Ruddlesden–Popper TiPrNaO₄ by r2SCAN meta-GGA → lattice vibrational entropy at 50 K 11.2 J/(mol K), lattice vibrational entropy at 100 K 43.4 J/(mol K), lattice vibrational entropy at 200 K 107.8 J/(mol K), lattice vibrational entropy at 298 K 158.9 J/(mol K), lattice vibrational entropy at 600 K 266.0 J/(mol K), lattice vibrational entropy at 1000 K 352.1 J/(mol K)
hafnium pentatelluride (HfTe₅) in Cmcm by r2SCAN+rVV10 → lattice vibrational entropy at 50 K 52.8 J/(mol K), lattice vibrational entropy at 100 K 123.6 J/(mol K), lattice vibrational entropy at 200 K 216.6 J/(mol K), lattice vibrational entropy at 298 K 274.2 J/(mol K), lattice vibrational entropy at 600 K 377.4 J/(mol K), lattice vibrational entropy at 1000 K 453.6 J/(mol K) [observed: standard entropy 274.3 J/(mol K) (298.15 K)]
cesium tetrabromocadmate (Cs₂CdBr₄) in Pnma by r2SCAN+rVV10 → lattice vibrational entropy at 50 K 119.0 J/(mol K), lattice vibrational entropy at 100 K 214.9 J/(mol K), lattice vibrational entropy at 200 K 327.6 J/(mol K), lattice vibrational entropy at 298 K 395.5 J/(mol K), lattice vibrational entropy at 600 K 516.6 J/(mol K), lattice vibrational entropy at 1000 K 605.5 J/(mol K)
MgAgAs-type SnAuEr by r2SCAN meta-GGA → lattice vibrational entropy at 50 K 18.9 J/(mol K), lattice vibrational entropy at 100 K 52.8 J/(mol K), lattice vibrational entropy at 200 K 98.7 J/(mol K), lattice vibrational entropy at 298 K 127.5 J/(mol K), lattice vibrational entropy at 600 K 179.1 J/(mol K), lattice vibrational entropy at 1000 K 217.2 J/(mol K)
Ga₂Ba₃N₄ in Pnna by r2SCAN meta-GGA → lattice vibrational entropy at 50 K 33.3 J/(mol K), lattice vibrational entropy at 100 K 90.9 J/(mol K), lattice vibrational entropy at 200 K 186.3 J/(mol K), lattice vibrational entropy at 298 K 257.4 J/(mol K), lattice vibrational entropy at 600 K 400.5 J/(mol K), lattice vibrational entropy at 1000 K 512.1 J/(mol K)
Ru₃Ba₂O₈ in C2/m by r2SCAN meta-GGA → lattice vibrational entropy at 50 K 26 J/(mol K), lattice vibrational entropy at 100 K 81 J/(mol K), lattice vibrational entropy at 200 K 188 J/(mol K), lattice vibrational entropy at 298 K 281 J/(mol K), lattice vibrational entropy at 600 K 480 J/(mol K), lattice vibrational entropy at 1000 K 638 J/(mol K)
helvine (Mn₄Be₃Si₃O₁₂S) by r2SCAN+U → lattice vibrational entropy at 50 K 18 J/(mol K), lattice vibrational entropy at 100 K 80 J/(mol K), lattice vibrational entropy at 200 K 225 J/(mol K), lattice vibrational entropy at 298 K 356 J/(mol K), lattice vibrational entropy at 600 K 665 J/(mol K), lattice vibrational entropy at 1000 K 934 J/(mol K)
BaZn(SO4)2 in P-3 by r2SCAN meta-GGA → lattice vibrational entropy at 50 K 22 J/(mol K), lattice vibrational entropy at 100 K 74 J/(mol K), lattice vibrational entropy at 200 K 166 J/(mol K), lattice vibrational entropy at 298 K 239 J/(mol K), lattice vibrational entropy at 600 K 400 J/(mol K), lattice vibrational entropy at 1000 K 539 J/(mol K)
zinc indium selenide (ZnIn₂Se₄) in P4̄2m by r2SCAN+rVV10 → lattice vibrational entropy at 50 K 44.1 J/(mol K), lattice vibrational entropy at 100 K 109.9 J/(mol K), lattice vibrational entropy at 200 K 208.6 J/(mol K), lattice vibrational entropy at 298 K 273.7 J/(mol K), lattice vibrational entropy at 600 K 392.7 J/(mol K), lattice vibrational entropy at 1000 K 481.6 J/(mol K)
CdDyCsSe₃ in Cmcm by r2SCAN+rVV10 → lattice vibrational entropy at 50 K 49.8 J/(mol K), lattice vibrational entropy at 100 K 118.2 J/(mol K), lattice vibrational entropy at 200 K 209.4 J/(mol K), lattice vibrational entropy at 298 K 266.4 J/(mol K), lattice vibrational entropy at 600 K 369.6 J/(mol K), lattice vibrational entropy at 1000 K 445.2 J/(mol K)
C14 Mn₂Ta by r2SCAN meta-GGA → lattice vibrational entropy at 50 K 6.0 J/(mol K), lattice vibrational entropy at 100 K 25.8 J/(mol K), lattice vibrational entropy at 200 K 63.3 J/(mol K), lattice vibrational entropy at 298 K 90.0 J/(mol K), lattice vibrational entropy at 600 K 140.1 J/(mol K), lattice vibrational entropy at 1000 K 177.9 J/(mol K)
manganese(II) phosphate fluoride (Mn₂(PO₄)F) in C2/c by r2SCAN+U → lattice vibrational entropy at 50 K 10.4 J/(mol K), lattice vibrational entropy at 100 K 41.6 J/(mol K), lattice vibrational entropy at 200 K 106.4 J/(mol K), lattice vibrational entropy at 298 K 159.2 J/(mol K), lattice vibrational entropy at 600 K 272.8 J/(mol K), lattice vibrational entropy at 1000 K 368.0 J/(mol K)
quadruple perovskite strontium copper titanate (SrCu3Ti4O12) by r2SCAN meta-GGA → lattice vibrational entropy at 50 K 16 J/(mol K), lattice vibrational entropy at 100 K 74 J/(mol K), lattice vibrational entropy at 200 K 226 J/(mol K), lattice vibrational entropy at 298 K 364 J/(mol K), lattice vibrational entropy at 600 K 666 J/(mol K), lattice vibrational entropy at 1000 K 910 J/(mol K)
cadmium sulphide (CdS) in P6₃mc by r2SCAN+rVV10 → lattice vibrational entropy at 50 K 13.2 J/(mol K), lattice vibrational entropy at 100 K 29.4 J/(mol K), lattice vibrational entropy at 200 K 55.0 J/(mol K), lattice vibrational entropy at 298 K 72.8 J/(mol K), lattice vibrational entropy at 600 K 106.2 J/(mol K), lattice vibrational entropy at 1000 K 131.4 J/(mol K) [observed: CdS (greenockite, P63mc): standard entropy 16.8 cal/(mol K) (298.15 K)]
vanadium disilicide (VSi₂) in Fddd by r2SCAN meta-GGA → lattice vibrational entropy at 50 K 0.9 J/(mol K), lattice vibrational entropy at 100 K 7.8 J/(mol K), lattice vibrational entropy at 200 K 32.4 J/(mol K), lattice vibrational entropy at 298 K 54.9 J/(mol K), lattice vibrational entropy at 600 K 102.0 J/(mol K), lattice vibrational entropy at 1000 K 139.2 J/(mol K) [observed: VSi2 (P6222): standard entropy 14 cal/(mol K) (298 K)]
barium aluminum niobate (Ba₂AlNbO₆) in Fm3̄m by r2SCAN meta-GGA → lattice vibrational entropy at 50 K 10 J/(mol K), lattice vibrational entropy at 100 K 45 J/(mol K), lattice vibrational entropy at 200 K 126 J/(mol K), lattice vibrational entropy at 298 K 198 J/(mol K), lattice vibrational entropy at 600 K 350 J/(mol K), lattice vibrational entropy at 1000 K 473 J/(mol K)
Al₂V₅C₃ in R3̄m by r2SCAN meta-GGA → lattice vibrational entropy at 50 K 3 J/(mol K), lattice vibrational entropy at 100 K 23 J/(mol K), lattice vibrational entropy at 200 K 91 J/(mol K), lattice vibrational entropy at 298 K 156 J/(mol K), lattice vibrational entropy at 600 K 303 J/(mol K), lattice vibrational entropy at 1000 K 423 J/(mol K)
V₂AgO₆ in P1̄ by r2SCAN meta-GGA → lattice vibrational entropy at 50 K 10.8 J/(mol K), lattice vibrational entropy at 100 K 40.5 J/(mol K), lattice vibrational entropy at 200 K 109.8 J/(mol K), lattice vibrational entropy at 298 K 170.1 J/(mol K), lattice vibrational entropy at 600 K 301.5 J/(mol K), lattice vibrational entropy at 1000 K 410.4 J/(mol K)
CuAg₂PTe₄ in I4̄ by r2SCAN+rVV10 → lattice vibrational entropy at 50 K 79.2 J/(mol K), lattice vibrational entropy at 100 K 164.8 J/(mol K), lattice vibrational entropy at 200 K 281.6 J/(mol K), lattice vibrational entropy at 298 K 356.8 J/(mol K), lattice vibrational entropy at 600 K 492.8 J/(mol K), lattice vibrational entropy at 1000 K 594.4 J/(mol K)
CaBe2Ge2-type Ni₂LaAs₂ by r2SCAN meta-GGA → lattice vibrational entropy at 50 K 18.5 J/(mol K), lattice vibrational entropy at 100 K 61.0 J/(mol K), lattice vibrational entropy at 200 K 130.5 J/(mol K), lattice vibrational entropy at 298 K 177.0 J/(mol K), lattice vibrational entropy at 600 K 261.5 J/(mol K), lattice vibrational entropy at 1000 K 325.0 J/(mol K)
SrSb in P-62m by r2SCAN+rVV10 → lattice vibrational entropy at 50 K 15.0 J/(mol K), lattice vibrational entropy at 100 K 39.0 J/(mol K), lattice vibrational entropy at 200 K 70.2 J/(mol K), lattice vibrational entropy at 298 K 89.6 J/(mol K), lattice vibrational entropy at 600 K 124.0 J/(mol K), lattice vibrational entropy at 1000 K 149.4 J/(mol K)
Bi₂NdO₄Br in P4/mmm by r2SCAN meta-GGA → lattice vibrational entropy at 50 K 30.4 J/(mol K), lattice vibrational entropy at 100 K 82.4 J/(mol K), lattice vibrational entropy at 200 K 168.8 J/(mol K), lattice vibrational entropy at 298 K 232.8 J/(mol K), lattice vibrational entropy at 600 K 361.6 J/(mol K), lattice vibrational entropy at 1000 K 460.8 J/(mol K)
Fe2Co in Cmmm by r2SCAN meta-GGA → lattice vibrational entropy at 50 K 2.1 J/(mol K), lattice vibrational entropy at 100 K 15.0 J/(mol K), lattice vibrational entropy at 200 K 47.4 J/(mol K), lattice vibrational entropy at 298 K 72.9 J/(mol K), lattice vibrational entropy at 600 K 122.1 J/(mol K), lattice vibrational entropy at 1000 K 159.9 J/(mol K)
Ba3In(BO3)3 in R-3 by r2SCAN meta-GGA → lattice vibrational entropy at 50 K 29 J/(mol K), lattice vibrational entropy at 100 K 98 J/(mol K), lattice vibrational entropy at 200 K 227 J/(mol K), lattice vibrational entropy at 298 K 328 J/(mol K), lattice vibrational entropy at 600 K 547 J/(mol K), lattice vibrational entropy at 1000 K 733 J/(mol K)